Calculated properties

Task: estimate the r²SCAN result for MgZr2 in Cmcm.
Answer: field gradient Vzz (Mg) 0.61 ×10²¹ V/m², field gradient's asymmetry (Mg) 0.97, quadrupole coupling size (Mg) 2.94 MHz and highest NQR line (Mg) 0.783 MHz

Task: estimate the r²SCAN shifted to the HSE06 gap result for GaReSi in P4/nmm.
Answer: refractive index at 589 nm (across c) 4.44 and refractive index at 589 nm (along c) 5.90

Task: estimate the r²SCAN+rVV10 result for SeSnTe in C2/m (600 K).
Answer: median speed (heat carriers along the best direction) 1.7 km/s and median lifetime (heat carriers along the best direction) 3.9 ps

Q: What does r²SCAN+U give for MgNiO4Sn in Imma (300 K)?
A: The median free path (heat carriers) is 180 nm, the median speed (heat carriers) is 3.7 km/s and the median lifetime (heat carriers) is 46 ps.

Q: What does PET-MAD-S 1.6+D3(BJ) (machine-learned potential) give for Ba2H2Se in I4/mmm?
A: The bulk modulus is 35 GPa.

Task: estimate the r²SCAN result for Ca2NiPt4Sb3 in P-4m2.
Answer: mean Bader basin volume (Ca) 14.4 Å³, mean Bader basin volume (Ni) 14.7 Å³, mean Bader basin volume (Pt) 25.4 Å³ and mean Bader basin volume (Sb) 22.0 Å³

Task: estimate the r²SCAN result for LaPd4Si12 in Im-3.
Answer: interband ε2 (3 eV) 19 and interband ε2 (5 eV) 8.2

Task: estimate the r²SCAN+U result for Fe5O7 in Cm.
Answer: volume 10 Å³ per atom

Task: estimate the HSE result for a Li_Sr center in orthorhombic distrontium silicide (4c site (0.15, 0.25, 0.58)).
Answer: transition level above valence band (0/-1) 0.01 eV and transition level below conduction band (0/-1) 0.81 eV

Task: estimate the r²SCAN+U result for Bi2CuO7V in P-1.
Answer: energy above hull 73 meV/atom, density 7.13 g/cm³, formation energy with spin-orbit coupling -1.424 eV/atom and states at Fermi level with spin-orbit coupling 0.08 per eV per atom

Q: What does MACE-MPA-0 (machine-learned potential) give for BiO2Sb3Sr8 in Amm2?
A: The transverse speed of sound in a polycrystal is 2.287 km/s and the elastic Debye temperature is 239.6 K.

Q: What does r²SCAN+U give for GeMnO5Sn in C2/c?
A: The largest spin moment within a sphere is 4.18 μB.

Q: What does r²SCAN+rVV10 give for glassy SiAlBCaOxNy (Si:Al:B:Ca = 51:23:16:10, O:N = 71:29) (remark: a learned potential made the glass)?
A: The density is 2.684 g/cm³, the Young's modulus is 115.300 GPa, the mean coordination of the cations is 4.121, the mean bond length is 1.795 Å and the formation energy is -2.416 eV/atom.

Q: What does r²SCAN give for the (100) surface of CuIr2O6 in P42/mnm (ending in 3 O over CuIr2)?
A: The surface energy is 1.7 J/m².

Q: What does r²SCAN give for the (010) surface of CaGa2Pt in Cmcm (terminated by Ca over 2 Ga)?
A: The work function is 2.8 eV.

Task: estimate the r²SCAN result for V3Cr3Ga2 in R32.
Answer: site moments (V) -1.74 μB, site moments (Cr) 2.47 μB and site moments (Ga) -0.05 μB

Q: What does r²SCAN+U give for strontium ferrate(IV) in P2_1/m?
A: The computed least direct gap is 0.89 eV.

Q: What does r²SCAN give for AgF6K2Mg in P4/mmm?
A: The energy above hull is 29 meV/atom, the cohesive energy is 3.94 eV/atom and the density is 3.69 g/cm³.

Task: estimate the r²SCAN result for nickel hydride in Fm-3m.
Answer: absorption of a small sphere in water (400 to 700 nm) 30 μm²/μm³ and absorption of a small sphere in water (700 to 1350 nm) 6.4 μm²/μm³

Q: What does r²SCAN+rVV10 give for C6H20N3O8P in P21?
A: The nearest neighbours (H–O) is 0.97 Å, the nearest neighbours (H–N) is 1.04 Å, the nearest neighbours (C–H) is 1.08 Å, the nearest neighbours (C–C) is 1.37 Å, the nearest neighbours (C–O) is 1.43 Å and the nearest neighbours (P–O) is 1.52 Å.

Q: What does r²SCAN give for MnPt5Cu4 in Pmma (remark: elastically unstable)?
A: The elastic constant (C11) is 330 GPa, the elastic constant (C12) is 172 GPa, the elastic constant (C13) is 110 GPa, the elastic constant (C22) is 245 GPa, the elastic constant (C23) is 219 GPa and the elastic constant (C33) is 263 GPa.

Task: estimate the DFT-LDA result for the (001) surface of AgCuO2 in P2_1/c (4.8 Å thick film).
Answer: work function 6.1 eV

Q: What does r²SCAN give for ZrTi2Al2 in P4/mbm?
A: The plasma frequency is 1.69 eV, the rms Fermi velocity is 1.63 ×10⁵ m/s, the resistivity times mean free path is 29.8 ×10⁻¹⁶ Ω m², the lowest plasma frequency is 1.43 eV, the highest plasma frequency is 2.12 eV and the resistivity times mean free path along best axis is 20.3 ×10⁻¹⁶ Ω m².

Task: estimate the r²SCAN result for ScNi4Sb in F-43m.
Answer: mean Bader basin volume (Sc) 10.0 Å³, mean Bader basin volume (Ni) 12.5 Å³ and mean Bader basin volume (Sb) 20.2 Å³

Q: What does r²SCAN+U give for MnV2O6 in C2/m?
A: The log moment slope with log volume is 0.01 and the hydrostatic bulk modulus is 20.0 GPa.

Task: estimate the GGA-PBEsol result for TaCu in P4/nmm.
Answer: volume 15 Å³ per atom

Q: What does r²SCAN give for CuZn5 in Pmma?
A: The reflectance (450 nm) is 73 %, the reflectance (550 nm) is 71 %, the reflectance (633 nm) is 67 % and the reflectance (650 nm) is 66 %.

Q: What does r²SCAN give for La4Pd12Si in Im-3m?
A: The field gradient Vzz (La) is -4.62 ×10²¹ V/m², the field gradient's asymmetry (La) is 0.00, the quadrupole coupling size (La) is 23.0 MHz, the highest NQR line (La) is 4.93 MHz and the field gradient Vzz (Si) is 0.00 ×10²¹ V/m².

Task: estimate the HSE06 + spin-orbit coupling result for holes in barium zincate in P3_121.
Answer: highest power factor over relaxation time (300 K) 13 ×10¹⁰ W/(m K² s), highest power factor over relaxation time (600 K) 21 ×10¹⁰ W/(m K² s) and highest power factor over relaxation time (900 K) 23 ×10¹⁰ W/(m K² s)

Q: What does r²SCAN give for the (10-11) surface of Ba3InLaO6 in R-3c (terminated by half a plane of BaLa over O)?
A: The empty surface states below conduction bottom is 1.28 eV and the tensile surface stress averaged over directions is -0.2 N/m.

Task: estimate the r²SCAN+U+rVV10 shifted to the HSE06 gap result for CsZnVCl6 in C2.
Answer: onset of direct absorption at 1 per μm 3.13 eV, computed onset above band gap 0.11 eV, direct absorption at 589 nm 0.00 per μm and efficiency of an ideal solar cell 0.5 μm thick by direct absorption 1.0 %

Q: What does r²SCAN give for TmPtSn in P-62m?
A: The shear modulus is 61.7 GPa, the Young's modulus is 159 GPa, the Poisson ratio is 0.29, the density is 12.7 g/cm³, the hydrostatic bulk modulus is 125 GPa and the universal anisotropy index is 0.17.